Simulation summary

Crystal & Space group & System & Method & Result \\
\hline
orthorhombic BaCuTe2O7 & Ama2 & - & r2SCAN & root-mean-square displacement of tellurium atoms along a at 298 K 0.064 Å; rms displacement of Te along the b axis at 298 K 0.073 Å; √⟨u_c²⟩ of Te at 298 K 0.062 Å; root-mean-square displacement of oxygen atoms along a at 298 K 0.089 Å; rms displacement of O along the b axis at 298 K 0.103 Å; √⟨u_c²⟩ of O at 298 K 0.079 Å \\
rhombohedral K4CdCl6(01-12) surface & R-3c & terminated by Cl over 2 K and, on the other side, terminated by Cl over K & r²SCAN+rVV10 & mean surface energy γ 0.35 J m⁻²; occupied surface-state energy relative to the VBM 0.71 eV; mean surface stress (fxx + fyy)/2 (tension positive) 0.1 N/m \\
cubic Cu2O(SeO3) & - & - & r2SCAN & Pugh's ratio B/G 2.52; longitudinal sound velocity 4.51 km/s; shear-wave speed cs 2.30 km/s; mean acoustic wave velocity 2.57 km/s; θD 328 K; amorphous limit of the lattice thermal conductivity 0.93 W/m-K \\
monoclinic Sr3Ni4In2 & C2/m & - & r2SCAN & real part ε1 of the complex permittivity for 633 nm light -3.9; imaginary part of the dielectric constant at a wavelength of 633 nm 13 \\